Computed values

With LDA (VWN), we obtain for the Sc-Cu-Au-Sn compound ScCuAu3Sn in R3m, rhombohedral (remark: doubtful: it includes the strain energy of another functional's geometry) an alloy formation enthalpy from the F-43m parent compounds ScCu4Sn and ScAu4Sn of -33.44 meV per atom.